Computed values

r2SCAN-L run on tetragonal Ta₂TiMo₃ [P4/mmm, tetragonal] finished: conventional cell volume = 99.20 Å³, number of atoms in the cell = 6
r2SCAN run on hexagonal FePt₃ [P6̄m2, hexagonal] finished: cell volume V = 58.80 Å³, number of atoms in the cell = 4
r2SCAN run on cubic Sm₄MgCu [F4̄3m, cubic] finished: cell volume V = 2747 Å³, number of atoms in the cell = 96
r2SCAN run on Zr2BS [P63/mmc] finished: unit cell volume = 132.3 Å³, number of formula units Z = 2